{"compound": "Bi₄CaO₉", "space_group": "#36", "method": "r²SCAN", "total magnetic moment per formula unit [μB]": 0.00}
{"compound": "Mn5TeCl9", "space_group": "P21/c", "method": "r2SCAN+rVV10", "total magnetic moment per formula unit [μB]": 0.00}
{"compound": "Ir₂V₂Ca", "space_group": "#139", "method": "r²SCAN", "total magnetic moment per formula unit [μB]": 0.00}
{"compound": "GaNbScC", "space_group": "#187", "method": "r²SCAN", "total magnetic moment per formula unit [μB]": 0.00}
{"compound": "α-CdSO₄", "method": "r2SCAN+rVV10", "total magnetic moment per formula unit [μB]": 0.00}
{"compound": "Na₂NH₂Br", "space_group": "#35", "method": "HSE06+D3", "total magnetic moment per formula unit [μB]": 0.00}
{"compound": "1T-TaSe₂", "method": "vdW-DF-cx", "total magnetic moment per formula unit [μB]": 0.00}
{"compound": "Fe₂BiLaO₆", "space_group": "#155", "method": "MS-PBEl", "remark": "another spin order may be lower", "total magnetic moment per formula unit [μB]": 9.77}
{"compound": "CdAg₂Ba₂Te₂SeF₂", "space_group": "#44", "method": "r²SCAN", "total magnetic moment per formula unit [μB]": 0.00}
{"compound": "Sn₂HgPdSc₂", "space_group": "#160", "method": "HSE06", "total magnetic moment per formula unit [μB]": 0.00}
{"compound": "FePb₂Se₂Te", "space_group": "#156", "method": "WC", "remark": "another spin order may be lower", "total magnetic moment per formula unit [μB]": 3.99}
{"compound": "RhFeO₄", "space_group": "#109", "method": "HSE06", "total magnetic moment per formula unit [μB]": 0.00}
{"compound": "TiFeNiGa", "space_group": "F-43m", "method": "r²SCAN", "total magnetic moment per formula unit [μB]": 0.00}
{"compound": "Be₂Cu₃Ni₃Mn₄", "space_group": "#187", "method": "r²SCAN", "total magnetic moment per formula unit [μB]": 0.00}
{"compound": "CoRu₂", "space_group": "#187", "method": "HSE06", "remark": "another spin order may be lower", "total magnetic moment per formula unit [μB]": 2.73}
{"compound": "NiMn₃Zr₂", "space_group": "#166", "method": "r²SCAN", "total magnetic moment per formula unit [μB]": 7.37}